First-principles data

Task: estimate the DFT (r2SCAN) result for Ga2RhTi5 (I4/mmm, No. 139).
Answer: volume of the conventional unit cell (16 atoms) 249.0 Å³ and volume per atom 15.56 Å³

Q: What does SevenNet-0 (machine-learned potential) give for CdPd (P4/mmm, No. 123)?
A: The volume of the conventional unit cell (2 atoms) is 35.21 Å³.

Task: estimate the hybrid DFT (HSE06) result for CSi3 (R-3m, No. 166).
Answer: volume of the conventional unit cell (hexagonal axes) 352.6 Å³ and number of formula units Z 6

Task: estimate the DFT-PBEsol result for gamma-Fe2SiO4 (Fd-3m).
Answer: volume of the conventional unit cell 548.4 Å³ and number of formula units Z 8

Q: What does DFT (r2SCAN) give for BiSn8Ba2 (P-1, No. 2)?
A: The volume of the conventional unit cell is 346.7 Å³ and the number of atoms in the cell is 11.

Task: estimate the DFT (r2SCAN) result for Ir2TiMgSb2 (I-42d, No. 122).
Answer: volume of the conventional unit cell 473.8 Å³ and number of formula units Z 4

Q: What does DFT-PBEsol give for Li2O (P42/mnm)?
A: The volume of the conventional unit cell (Z = 2) is 56.13 Å³.

Q: What does DFT-PBEsol give for Sc7ZrAs4 (I-42m, No. 121)?
A: The volume of the conventional unit cell is 463.2 Å³, the number of formula units Z is 2 and the volume per atom is 19.30 Å³.

Q: What does DFT (r2SCAN) give for Bi2InO4Br (P4/mmm)?
A: The volume of the conventional unit cell (8 atoms) is 135.2 Å³.

Task: estimate the DFT (r2SCAN) result for ZrLi2Br4Cl2 (C2/c, No. 15).
Answer: volume of the conventional unit cell 976.0 Å³ and number of formula units Z 4

Q: What does DFT-PBEsol give for CsKAg2O4 (C2)?
A: The volume of the conventional unit cell (16 atoms) is 358.0 Å³ and the volume per atom is 22.38 Å³.

Q: What does DFT (r2SCAN) give for CrY2O6 (P-1, No. 2)?
A: The volume of the conventional unit cell is 454.7 Å³, the number of atoms in the cell is 36 and the volume per atom is 12.63 Å³.